DFT results

Calculations on Cs2CAs2 (space group I4/mmm, #139) with WC yield a formation energy from the elements of 0.13 eV/atom.

Calculations on Zr2Ni4GaAl (space group P-3m1, #164) with DFT-r2SCAN yield a CIE L* of 73, an a* value of -2, a yellowness (b*) of -4 and a chroma in the CIE L*a*b* colour space of 5.

With DFT-r2SCAN, we obtain for Ti2CoIr9 (space group P4/mmm) a worst-axis resistivity scaling figure of merit ρ_0 × λ of 12.4 ×10⁻¹⁶ Ω m².

With r²SCAN + spin-orbit coupling, we obtain for Ca5As3F (space group I4/mcm, #140) an undoped Seebeck coefficient at 600 K in the density-of-states scattering model of 658 μV K⁻¹ and an undoped Seebeck coefficient at 900 K in the density-of-states scattering model of 410 μV K⁻¹.

With DFT-r2SCAN, we obtain for Cu2Ga2TeS3 (space group C2) a C44 of 47.5 GPa, a C55 of 32.2 GPa, a C66 of 48.6 GPa, a C15 of -13.3 GPa, a C25 of 0.6 GPa and a C35 of 13.7 GPa.

Calculations on TaMnSi2 (space group Immm) with DFT-r2SCAN (remark: metallic, and in good metals electrons carry most of the heat) yield a Pugh's ductility index (B/G) of 1.50, a speed of longitudinal sound waves of 6.37 km s⁻¹, a shear-wave speed c_s of 3.78 km s⁻¹, a v_m of 4.19 km s⁻¹, a T_Debye of 526 K and a glass limit of κ_lat of 1.4 W m⁻¹ K⁻¹.

Calculations on Li3PtGe2 (space group I41/amd) with isotropic Eliashberg theory in PBEsol yield an isotropic Eliashberg T_c of 0.8 K.

Calculations on CaFe2O4-type BaHo2O4 (at 300 kelvin) with DFT-r2SCAN yield a 50% thermal conductivity accumulation frequency at 100 nm grain size of 82 cm-1 and a 90% thermal conductivity accumulation frequency at 100 nm grain size of 147 cm-1.

Calculations on a dilute Rh impurity in Hf2PdSb3 (space group P-4m2, #115) with DFT-r2SCAN (remark: it replaces Pd; with a chemical potential of -1.09 eV for the replaced atom) yield an E_sol relative to the pure solute element of -0.89 eV.

Calculations on Sr replacing Ag (Sr_{Ag}) in Ag2Ga2TeS3 (space group C2, #5) with r²SCAN with HSE06 band edges yield a donor level (+/0) above E_v of 1.89 eV and a donor ionization energy (+/0) of 0.02 eV.

Calculations on CsSmTe2 (space group R-3m, #166) with r²SCAN+rVV10 yield a shortest Sm–Te bond length of 3.15 Å and a shortest Cs–Te bond length of 3.78 Å.

Calculations on a (001)-oriented ordered Zr0.8Ti0.2C surface (space group I4/mmm, #139) (11.5 Å thick film) with EV93 yield a WF of 3.48 eV.

Calculations on hexagonal perovskite Ba3LaRu2O9 with DFT-r2SCAN yield a net magnetization of 0.00 Bohr magnetons per atom.

With DFT-r2SCAN, we obtain for a (001)-oriented YCoGa5 surface (space group P4/mmm, #123) (top layer YGa, then 2 Ga) a WF of 3.38 eV.

With DFT-r2SCAN, we obtain for a (0001)-oriented Ir2Al5 surface (space group P63/mmc, #194) (top layer Al, then 3 Al and, on the other side, top layer 3 Al, then Ir4Al3) a mean surface energy γ of 1.48 J/m^2 and a mean surface stress (f_xx + f_yy)/2 (tension positive) of 1.1 N/m.

With PET-MAD-S 1.6+D3(BJ) (machine-learned potential), we obtain for AlClBr2 (space group P1) (remark: without LO-TO splitting) a highest optical phonon frequency at Γ of 407 cm-1.

Calculations on ordered Mg0.5Zn0.5Ir (space group C2/m, #12) with DFT-r2SCAN yield a DOS at the Fermi level of 0.36 per eV per atom.

With DFT-r2SCAN, we obtain for FeRh7 (space group Fm-3m) a d ln μ/d ln V of the magnetic moment μ of 0.56 and a bulk modulus under hydrostatic loading of 264 GPa.

With DFT-r2SCAN, we obtain for Ag3Cd2RuO6 (space group C2/m, #12) a m*_DOS (electrons) of 1.6 mₑ, a N_c at room temperature of 5.3e+19 cm^-3, an energy separation to the next conduction band of the same spin of 0.26 eV, a hole effective mass m_p* of 2.3 mₑ, a valence band DOS mass of 9.0 mₑ and an effective density of states in the valence band at room temperature of 6.7e+20 cm^-3.

With r²SCAN+rVV10 with HSE06 band edges, we obtain for the magnesium(0001)/1L-SnS2 contact (remark: the sheet didn't stay whole; this method failed a lab check: a barrier's change between two contacts, against spectra) a Schottky barrier to the conduction band of -0.516 eV and a Schottky barrier to the valence band of 2.98 eV.

With DFT-PBEsol, we obtain for GdAu2Si2 (space group I4/mmm, #139) a DOS near E_F (about ±0.2 eV) of 0.325 states/eV per atom, a spin polarization near E_F of -23.91 % and a max. atomic spin moment m_s of 6.747 Bohr magnetons.

Calculations on a (010)-oriented MgGa2GeO6 surface (space group C2/c, #15) (10.4 Å thick film) with DFT-r2SCAN yield an E_vac − E_VBM of 7.81 eV.

Calculations on In18.6Zn14.9Sn7.9O58.6 glass with r²SCAN+rVV10 (remark: a learned potential made the glass) yield an average BEC of In of 3.26 e, an average BEC of O of -2.12 e, an average BEC of Sn of 3.95 e and an average BEC of Zn of 2.17 e.

With HSE06 + spin-orbit coupling, we obtain for GaAs0.6875Sb0.3125/In0.125Ga0.875As0.4375Sb0.5625 on InP(001) a CBM of In0.125Ga0.875As0.4375Sb0.5625 relative to GaAs0.6875Sb0.3125 of 0.104 eV, a VBM of GaAs0.6875Sb0.3125 relative to In0.125Ga0.875As0.4375Sb0.5625 of -0.163 eV, a calculated band gap E_g of GaAs0.6875Sb0.3125 of 0.628 eV and a calculated band gap E_g of In0.125Ga0.875As0.4375Sb0.5625 of 0.568 eV.